Computed values

[r²SCAN+U] FeNpTiO6 (space group P42nm): effective mass of conduction electrons within the a–b plane = 5.0 m0, c-axis electron effective mass = 6.2 m0
[r²SCAN+rVV10] 2H-VSe2 (space group P63/mmc): effective mass of conduction electrons within the a–b plane = 0.86 m0, c-axis electron effective mass = 48 m0
[DFT-r2SCAN] SrPdS2 (space group Cmcm): c-axis electron effective mass = 0.50 m0, me* along a = 0.89 m0, electron effective mass along the b axis = 1.5 m0
[r²SCAN+rVV10] Cu2Br3Cl (space group C2/m): electron effective mass along the b axis = 0.78 m0
[DFT-r2SCAN] CsSb4F13 (space group I-4): effective mass of conduction electrons within the a–b plane = 1.6 m0, c-axis electron effective mass = 4.7 m0
[DFT-r2SCAN] terlinguaite (Hg2OCl): electron effective mass along the b axis = 0.40 m0, me* at 9° from c = 1.2 m0, electron effective mass at 9° from the normal to the bc plane = 2.2 m0
[r²SCAN+rVV10] Rb2K2HgAs2 (space group R-3m): effective mass of conduction electrons within the a–b plane = 0.31 m0, c-axis electron effective mass = 0.26 m0
[r²SCAN+rVV10] RbTlCuBr6 (space group P1): effective mass of electrons at an angle of 3° to the crystallographic b axis = 6.8 m0, me* at 4° from c = 31 m0
[DFT-r2SCAN] TlPd2F5 (space group Imma): electron effective mass along the b axis = 1.1 m0, c-axis electron effective mass = 1.6 m0, me* along a = 4.0 m0
[r²SCAN+rVV10] RaAg2GeSe4 (space group I222): c-axis electron effective mass = 0.39 m0, me* along a = 0.40 m0, electron effective mass along the b axis = 0.49 m0
[r²SCAN+U] Cs2KTiF6 (space group Immm): me* along a = 14 m0, electron effective mass along the b axis = 17 m0
[r²SCAN+rVV10] HgPoI (space group C2/m): electron effective mass along the b axis = 0.085 m0, electron effective mass at 29° from c* = 0.14 m0, effective mass of electrons in the [10−1] direction = 0.34 m0